Calculated properties

With r2SCAN meta-GGA, we obtain for cubic Ir2MnAl in Pm-3m a volume of the conventional unit cell (Z = 4) of 219.7 Å³.
Calculations on rhombohedral NbSe2H in R3m with HSE06+D3(BJ) yield a unit cell volume (hexagonal axes) of 186.6 Å³ and a number of formula units Z of 3.
With PET-OMat-S (machine-learned potential), we obtain for hexagonal Ni2AuCuIn2 in P-6m2 a volume of the unit cell (6 atoms) of 96.30 Å³.
Calculations on D023-ZrGa3 in I4/mmm with DFT (PBE) yield a cell volume (Z = 4) of 279.8 Å³.
Calculations on monoclinic CoNiAl2 in P21 with EAM (force field) yield a unit-cell volume (Z = 2) of 93.67 Å³.
With MACE-MPA-0 (machine-learned potential), we obtain for cubic LiZrRhSn in F-43m a volume of the conventional unit cell of 267.9 Å³ and a number of atoms in the cell of 16.
Calculations on tetragonal AgSe in I4/m with PET-OMAD-S (machine-learned potential) yield a cell volume V of 376.0 Å³, a number of formula units Z of 8 and a volume per atom of 23.50 Å³.
With DFT (PBEsol), we obtain for CaCl2 in P42/mnm a volume of the unit cell of 166.7 Å³ and a number of atoms in the cell of 6.